Calculated properties

Ag2Hg4InGaSe8 (Pm, no. 6)
functional: PET-OMat-S (machine-learned potential)
unit cell volume: 464.9 Å³
number of formula units Z: 1

CoPtNiSi3 (R3m)
functional: PET-OMat-S (machine-learned potential)
unit cell volume (hexagonal axes, 18 atoms): 250.1 Å³

SnBi2Sb2Te7 (P-3m1)
functional: PET-OMat-S+D3(BJ) (machine-learned potential)
cell volume V: 389.8 Å³
number of atoms in the cell: 12

Pd5Pt3Te12 (Pm, no. 6)
functional: PET-OMat-S (machine-learned potential)
cell volume (Z = 1): 495.1 Å³

antifluorite Rh2As
functional: GGA-PBEsol
unit-cell volume: 181.7 Å³
number of formula units Z: 4

CoO (cobalt(II) oxide) (Cmc2_1, no. 36)
functional: GGA-PBEsol
cell volume V (8 atoms): 83.81 Å³

Li3Mn2Fe3O8 (P2)
functional: r²SCAN
unit cell volume (32 atoms): 296.0 Å³
volume per atom: 9.250 Å³

Ca2MgTe3 (P-3m1, no. 164)
functional: GGA-PBEsol
unit-cell volume (6 atoms): 176.2 Å³

Cs3CdPb2F9 (P-3m1, no. 164)
functional: PW91
unit cell volume (15 atoms): 326.0 Å³

WHfTe4 (Cm, no. 8)
functional: r2SCAN+rVV10
cell volume (12 atoms): 325.2 Å³

Ta3Ir2PdGaAl2 (Amm2, no. 38)
functional: PET-MAD-S 1.6 (machine-learned potential)
cell volume V: 279.5 Å³
number of formula units Z: 2

Cd2MgSeTe2 (Imm2, no. 44)
functional: GGA-PBEsol
cell volume (12 atoms): 378.5 Å³
volume per atom: 31.54 Å³

CuInO2 (R3m)
functional: PET-OMAD-S (machine-learned potential)
unit-cell volume (hexagonal axes, Z = 3): 161.6 Å³

Hg4GeSTe4 (I4mm, no. 107)
functional: SevenNet-0 (machine-learned potential)
unit-cell volume: 590.9 Å³
number of formula units Z: 2
volume per atom: 29.55 Å³

IrF4 (iridium tetrafluoride) (Fdd2, no. 43)
functional: HSE
volume of the conventional unit cell: 539.4 Å³
number of formula units Z: 8

KRbMn2F6 (Fm-3m)
functional: GGA-PBE
unit cell volume: 625.0 Å³
number of atoms in the cell: 40

ordered In0.2Al0.8P0.6As0.4 (I-4m2, no. 119)
functional: r²SCAN
unit cell volume: 448.3 Å³
number of atoms in the cell: 20
volume per atom: 22.42 Å³

Li3As (lithium arsenide) (P6_3/mmc, no. 194)
functional: r²SCAN
conventional cell volume (Z = 2): 127.6 Å³

MgIr2Si (Fm-3m)
functional: GGA-PBEsol
volume of the conventional unit cell: 213.2 Å³
number of formula units Z: 4
volume per atom: 13.32 Å³

CoNiGe2 (Pmc2_1, no. 26)
functional: LDA
unit cell volume: 100.4 Å³
number of formula units Z: 2
volume per atom: 12.55 Å³

TaIr2Co (Amm2, no. 38)
functional: MACE-MPA-0 (machine-learned potential)
volume of the unit cell (16 atoms): 227.3 Å³
volume per atom: 14.21 Å³

VCu (P4/mmm, no. 123)
functional: optB86b-vdW
conventional cell volume: 24.59 Å³
number of formula units Z: 1
volume per atom: 12.30 Å³

MnNb2N3 (P6_3/mmc, no. 194)
functional: r²SCAN
cell volume V: 248.9 Å³
number of atoms in the cell: 24
volume per atom: 10.37 Å³

Ga4BAs3Sb2 (R3m, no. 160)
functional: r²SCAN
unit cell volume (hexagonal axes, 30 atoms): 700.4 Å³
volume per atom: 23.35 Å³

MgSc7 (P-6m2, no. 187)
functional: LDA
unit cell volume: 178.8 Å³
number of formula units Z: 1

SnPb3CGe3 (P3m1, no. 156)
functional: MS-B86bl
volume of the conventional unit cell: 223.6 Å³
number of formula units Z: 1

UCu2Si2 (P4/nmm, no. 129)
functional: SevenNet-l3i5 (machine-learned potential)
unit cell volume: 153.9 Å³
number of formula units Z: 2

MnFe2Pb3 (Cmmm, no. 65)
functional: GGA-PBEsol
unit cell volume: 237.7 Å³
number of atoms in the cell: 12

MgSn3O4 (Amm2)
functional: rVV10
unit-cell volume: 295.6 Å³
number of formula units Z: 2

WIrRh3Ni3 (P-4m2, no. 115)
functional: HSE
remark: doubtful
volume of the conventional unit cell (8 atoms): 104.9 Å³
volume per atom: 13.11 Å³

wurtzite GaP (P63mc)
functional: PET-MAD-S 1.6+D3(BJ) (machine-learned potential)
cell volume: 79.76 Å³
number of formula units Z: 2

Mn3RuRh12 (P4/mmm, no. 123)
functional: r²SCAN
unit cell volume: 219.4 Å³
number of formula units Z: 1
volume per atom: 13.71 Å³